First-principles data

According to PBEsol, quasi-harmonic to first order, at constant pressure, Nb₂SnC MAX phase has a C_p at 300 K (PBEsol) of 86.0 J/(mol K).

At the PBEsol, quasi-harmonic to first order, at constant pressure, with the electrons' part, if any level, BaB₂C₅ (C2, monoclinic) shows a C_p at 300 K (PBEsol) of 94.4 J/(mol K).

At the PBEsol, quasi-harmonic to first order, at constant pressure level, wurtzite BP (P6₃mc, hexagonal) shows a C_p at 300 K (PBEsol) of 29.6 J/(mol K). When BP (F-43m) is measured, the heat capacity is 29.6 J/(mol K) (300 K).

According to PBEsol, quasi-harmonic to first order, at constant pressure, with the electrons' part, if any, PrAgAs₂ (Pnma, orthorhombic) has a C_p at 300 K (PBEsol) of 98.8 J/(mol K).

At the PBEsol, quasi-harmonic to first order, at constant pressure, with the electrons' part, if any level, Zn₇Nb₂N₈ (F-43m, cubic) shows a C_p at 300 K (PBEsol) of 335 J/(mol K).

According to PBEsol, quasi-harmonic to first order, at constant pressure, Mg₃CuAl₃Si₂ (P-62m, hexagonal) has a C_p at 300 K (PBEsol) of 210.6 J/(mol K).

At the PBEsol, quasi-harmonic to first order, at constant pressure level, MgBe2N2 (P-3m1) shows a C_p at 300 K (PBEsol) of 74.5 J/(mol K).

At the PBEsol, quasi-harmonic to first order, at constant pressure, with the electrons' part, if any level, Zr3As (Pnma) shows a C_p at 300 K (PBEsol) of 97.6 J/(mol K).

At the PBEsol, quasi-harmonic to first order, at constant pressure, with the electrons' part, if any level, Gd₃Co₇Ni₂B₆ (Cmmm, orthorhombic) shows a C_p at 300 K (PBEsol) of 383 J/(mol K).

At the PBEsol, quasi-harmonic to first order, at constant pressure, with the electrons' part, if any level, Zr₅Bi₃As (P6₃/mcm, hexagonal) shows a C_p at 300 K (PBEsol) of 225.0 J/(mol K).

At the PBEsol, quasi-harmonic to first order, at constant pressure, with the electrons' part, if any level, Ho₂CBi (P6₃/mmc, hexagonal) shows a C_p at 300 K (PBEsol) of 94.0 J/(mol K).

According to PBEsol, quasi-harmonic to first order, at constant pressure, with the electrons' part, if any, Ac4Sn3 (I-43d) has a C_p at 300 K (PBEsol) of 176.4 J/(mol K).

At the PBEsol, quasi-harmonic to first order, at constant pressure, with the electrons' part, if any level, D024 TiPd3 (P63/mmc) shows a C_p at 300 K (PBEsol) of 97.2 J/(mol K).

According to PBEsol, quasi-harmonic to first order, at constant pressure, half-Heusler ZrIrAs (F-43m) has a C_p at 300 K (PBEsol) of 71.1 J/(mol K).

According to PBEsol, quasi-harmonic to first order, at constant pressure, ScNiC₂ (P4/nmm, tetragonal) has a C_p at 300 K (PBEsol) of 76.8 J/(mol K).

According to PBEsol, quasi-harmonic to first order, at constant pressure, with the electrons' part, if any, Tm₂Cd₄Zn₃ (C2/m, monoclinic) has a C_p at 300 K (PBEsol) of 227.7 J/(mol K).

At the PBEsol, quasi-harmonic to first order, at constant pressure level, NbB₂ (R-3m, rhombohedral) shows a C_p at 300 K (PBEsol) of 48.9 J/(mol K). When NbB2 (P6/mmm) is measured, the heat capacity is 49.41 J/(mol K) (298.16 K).

At the PBEsol, quasi-harmonic to first order, at constant pressure level, TaSb2 (C2/m) shows a C_p at 300 K (PBEsol) of 72.9 J/(mol K).

At the PBEsol, quasi-harmonic to first order, at constant pressure level, NaTmTl₂ (Fm-3m, cubic) shows a C_p at 300 K (PBEsol) of 101.2 J/(mol K).

At the PBEsol, quasi-harmonic to first order, at constant pressure level, CeCoGe₂ (Cmcm, orthorhombic) shows a C_p at 300 K (PBEsol) of 98.8 J/(mol K).

According to PBEsol, quasi-harmonic to first order, at constant pressure, with the electrons' part, if any, Ca₄Rh₆TlP₆ (Im-3m, cubic) has a C_p at 300 K (PBEsol) of 396 J/(mol K).

At the PBEsol, quasi-harmonic to first order, at constant pressure level, YThCTe (R3m, rhombohedral) shows a C_p at 300 K (PBEsol) of 95.2 J/(mol K).

At the PBEsol, quasi-harmonic to first order, at constant pressure, with the electrons' part, if any level, TbHg (Pm-3m, cubic) shows a C_p at 300 K (PBEsol) of 52.0 J/(mol K).

At the PBEsol, quasi-harmonic to first order, at constant pressure, with the electrons' part, if any level, B20 CoSi (P2₁3, cubic) shows a C_p at 300 K (PBEsol) of 43.4 J/(mol K). When CoSi (P213) is measured, the heat capacity is 10.6 cal/(mol K) (293 K).

According to PBEsol, quasi-harmonic to first order, at constant pressure, with the electrons' part, if any, Sc₂FeRh₄SiB₂ (P4/mbm, tetragonal) has a C_p at 300 K (PBEsol) of 217 J/(mol K).

According to PBEsol, quasi-harmonic to first order, at constant pressure, MgCrHf₂N₄ (I-4m2, tetragonal) has a C_p at 300 K (PBEsol) of 155.2 J/(mol K).

At the PBEsol, quasi-harmonic to first order, at constant pressure, with the electrons' part, if any level, TbNi₂In (Fm-3m, cubic) shows a C_p at 300 K (PBEsol) of 102.0 J/(mol K).

According to PBEsol, quasi-harmonic to first order, at constant pressure, with the electrons' part, if any, CuZr2S4 (Fd-3m) has a C_p at 300 K (PBEsol) of 161.0 J/(mol K).